Q: What does rev-vdW-DF2 give for Te$_2$O$_2$SeS (space group Pm) ((001)-plane biaxial strain: +2%, cell clamped out of plane) (remark: doubtful: it relaxed to a cell whose proportions differ from the given one's by over 8%)?
A: The photon energy at which the absorption coefficient reaches 10 μm⁻¹ is 1.793 eV, the optical reflectivity at a wavelength of 589 nm is 45.12 %, the RI at 589 nm is 4.764, the extinction coefficient k at 589 nm is 1.224, the RI at 193 nm is 1.042 and the extinction coefficient k at 193 nm is 1.362.

Task: estimate the r²SCAN result for SrPuF$_5$ (space group C2/c).
Answer: CBM effective mass 16.00 m_e

Task: estimate the r2SCAN+rVV10 result for Fm-3m TaC(100) on I4/mmm La2O2Te(101) (remark: this method failed a lab check: work of separation).
Answer: work of separation 0.75 J m-2

Q: What does r2SCAN with HSE06 band edges give for V$_\text{Se}$ in CdGa$_4$As$_4$Se (space group R3m)?
A: The zero-phonon line for hole capture in charge state -1 is 0.95 eV, the reorganization energy for hole capture by the q = -1 defect is 0.18 eV, the mean energy of the phonons coupled to hole capture by a centre of charge -1 is 17 meV, the lower limit of the Huang-Rhys parameter for hole capture at q = -1 is 10.6, the classical activation barrier to radiationless hole capture at a centre of charge -1 is 0.86 eV and the free-to-bound emission peak (radiative hole capture, initial q = -1) is 0.78 eV.

Task: estimate the r2SCAN+rVV10 result for Na3MnTi2Te6 (space group C2/m).
Answer: magnetization 0.22 T

Task: estimate the r²SCAN result for the (100) surface of Au (space group Im-3m) (ending in Au over Au).
Answer: Δz of surface Au (positive away from the slab center) -0.06 Å

Task: estimate the r2SCAN+rVV10 result for NiAs-type titanium monosulfide.
Answer: bulk modulus B$_0$ 150 GPa

Task: estimate the r²SCAN result for SrLa$_3$Co (space group Cmmm).
Answer: cell volume per atom 37 Å^3/atom

Task: estimate the PET-OMAD-S (machine-learned potential) result for Mg4Ag3 (space group I4/mmm).
Answer: bulk modulus B$_0$ 59 GPa

Q: What does r2SCAN+rVV10 give for silicon phosphide (SiP) (space group C2/m)?
A: The shear modulus μ is 25 GPa and the E-modulus is 60 GPa.

Q: What does r²SCAN give for ZrCuGa$_2$ (space group P4/mmm)?
A: The average interband ε₂ between 800 and 2500 nm is 21.

Q: What does r2SCAN+rVV10 give for CsPbErBr$_6$ (space group P312) (remark: 4f levels left out)?
A: The E above hull is 45 meV per atom, the mass per unit volume is 4.42 g/cm3 and the formation energy with SOC is -1.716 eV/atom.

Q: What does r2SCAN+U shifted to the HSE06 gap give for Ni2Fe3P6TeO24 (space group R3)?
A: The refractive index extrapolated to infinite wavelength is 1.85, the clamped-ion dielectric permittivity ε(∞) is 3.41, the RI at 589 nm is 1.93, the birefringence in the long-wavelength limit is 0.021, the 589 nm birefringence is 0.048 and the energy at which direct absorption first reaches 1 per micrometre is 2.68 eV.

Q: What does r2SCAN+rVV10 with HSE06 band edges give for Si$_\text{i}$ in molybdenite (molybdenum disulfide) (space group P6$_3$/mmc)?
A: The zero-phonon line for hole capture in charge state +1 is 0.81 eV, the reorganization energy for hole capture by the q = +1 defect is 0.04 eV, the free-to-bound emission peak (radiative hole capture, initial q = +1) is 0.78 eV and the luminescence band width at 300 K for capture of a hole by the defect with charge +1 is 0.10 eV.

Q: What does SG4 give for La$_2$PdZn$_2$ (space group C2/m)?
A: The electronic density of states near the Fermi level (within about 0.4 eV) is 0.686 states/eV per atom.

Task: estimate the r2SCAN with HSE06 band edges result for Gd on Zr's site in ZrO2 (space group Pca21).
Answer: N$_{unpaired}$ (excluding 4f, q = +1) 0.00, N$_{unpaired}$ (excluding 4f, q = 0) 1 and N$_{unpaired}$ (excluding 4f, q = -1) 0.00